[HSE06] Rb2K2BeAs2 (R-3m), (11-20) slab, t_film = 8.5 Å: surface electron affinity = 2.24 eV
[optPBE-vdW] Ga7As4Sb3 (P1), substitutional Ge on the Sb site (Ge_Sb) (site 1 of 3), 1 in every 6 substituted (remark: doubtful: it includes the strain energy of another functional's geometry): substitution energy = 0.41 eV
[r²SCAN] FePd4Cu5 (P4/mmm): interband ε2 (0.5 eV) = 47, interband ε2 (0.75 eV) = 51, interband ε2 (1 eV) = 37, interband ε2 (1.25 eV) = 35, interband ε2 (1.5 eV) = 30, interband ε2 (2 eV) = 21
[r²SCAN] K2TlLaO4 (P2/m): mean Bader basin volume (K) = 18.9 Å³, mean Bader basin volume (Tl) = 17.6 Å³, mean Bader basin volume (La) = 18.6 Å³, mean Bader basin volume (O) = 15.8 Å³
[r²SCAN] TaNbIr6 (P4/mmm): states at the Fermi level = 0.28 per eV per atom
[r²SCAN] CdIn4Sb4Se (R3m): formation energy = -0.33 eV/atom
[GGA-PBEsol] CoNi (Pmma), (001) surface: surface energy = 2.57 J/m2
[r2SCAN+rVV10] C16H14N2O3 (P-1): computed least direct gap = 2.83 eV
[r2SCAN+rVV10] LiSbO2 (C2/c), (010) slab: surface semilocal electron affinity = 2.94 eV, surface semilocal ionisation energy = 5.24 eV
[r²SCAN] Tl3V5O14 (P31m) (remark: signs depend on the cell's orientation): second-harmonic coefficient (d31) = -17.6 pm/V, second-harmonic coefficient (d33) = -3.24 pm/V, second-harmonic coefficient (d11) = 2.18 pm/V
[r²SCAN] chalcopyrite CdSiAs2: volume = 23.9 Å³/atom
[GGA-PBEsol] ScPdCuGe2 (I-4m2): lowest optical phonon at the zone centre (negative if imaginary) = 92.41 cm⁻¹
[r²SCAN] MnRuTe4 (P2/m): mean surface energy of the equilibrium shape = 0.50 J/m², share of the equilibrium shape on its main form of face = 34 %, flatness of the equilibrium shape = 1.16, elongation of the equilibrium shape = 1.1, sphericity of the equilibrium shape = 0.92, formation energy of a 5 nm particle = -0.226 eV per atom
[r²SCAN] ErNiSn (Pnma), (100) slab, terminated by Er over NiSn: surface energy = 1.42 J/m2
[r²SCAN] Sc3InO (Pm-3m), (111) slab, terminated by O over Sc3In: work function = 4.33 eV
[r²SCAN] CsLuBeSe3 (Cmcm): r2SCAN gap without the coupling = 2.52 eV
[r²SCAN] SrSnIrO6 (P-31c): mean phonon frequency (Sr) = 123 cm-1, mean phonon frequency (Sn) = 196 cm-1, mean phonon frequency (Ir) = 198 cm-1, mean phonon frequency (O) = 445 cm-1
[r2SCAN+U] ZnCoPdO4 (Imma): elastic constant (C11) = 234 GPa, elastic constant (C12) = 105 GPa, elastic constant (C13) = 139 GPa, elastic constant (C22) = 302 GPa, elastic constant (C23) = 146 GPa, elastic constant (C33) = 227 GPa
[HSE06] YNbO4 (P2/c), +1.2% uniaxial strain along [100]: lowest optical phonon at the zone centre (negative if imaginary) = 139.9 cm⁻¹
[r2SCAN+rVV10] Tl2HgPaI6 (R3): mean electron effective mass = 19.00 m_e
[HSE06] MgCd2Se2S (Cmc21), Cr on Mg's site: transition level above valence band (+1/0) = 0.86 eV, transition level below conduction band (+1/0) = 1.61 eV
[r2SCAN+rVV10] amorphous aluminum magnesium calcium oxynitride (Mg/(Al+Mg+Ca) = 0.23, Ca/(Al+Mg+Ca) = 0.16, N/(N+O) = 0.47) (remark: a learned potential made the glass): electronic dielectric constant = 3.59, static dielectric constant = 11.0
[r2SCAN+rVV10] HfO2(010) [Pbca]/cubic Sc4C3(100) junction: shortest distance across = 1.98 Å
[r2SCAN+rVV10] LiBaScBr6 (P-31c): formation energy = -2.06 eV/atom
[r2SCAN+rVV10 with HSE06 band edges] ML PtSe2 contacted by Os(0001) (remark: this method failed a lab check: a barrier's change between two contacts, against spectra): electron barrier = 1.17 eV, hole barrier = 0.567 eV
[GGA-PBEsol] Y2Se3 (P2_1/m): lowest optical phonon at the zone centre (negative if imaginary) = 48.40 cm⁻¹
[r²SCAN] PrMnGe (P4/nmm): net moment without 4f moments = 0.00 μB per formula unit
[MACE-MPA-0 (machine-learned potential)] ZrCo5 (F-43m), neutral Co-on-Zr antisite, 24-atom cell, Co-rich: formation energy = 1.45 eV
[LDA] Cd3PbTe4 (Pmm2): formation energy = -0.26 eV/atom
[r2SCAN+U] CaBiFeO4 (P2_1/c): largest atomic moment = 3.70 μB, magnetisation = 0.00 T, lead of parallel spins over the best other order = -4 meV per magnetic atom
[HSE06] BaCaGa4O8 (Imm2): electronic permittivity = 3.16, refractive index = 1.78, birefringence = 0.039, reflectance below the gap = 0.079, electronic polarisability = 19.5 Å³ per formula unit
[r²SCAN] Zr3NiO (Cmcm), 300 K (remark: metallic, and in good metals electrons carry most of the heat; the lattice part leaves out scattering by electrons, so may be too high): electronic thermal conductivity by Wiedemann Franz at 300 K = 11 W/(m K), lattice thermal conductivity within one 100 nm grain (a) = 6.1 W/(m K), lattice thermal conductivity within one 100 nm grain (b) = 3.5 W/(m K), lattice thermal conductivity within one 100 nm grain (c) = 4.8 W/(m K)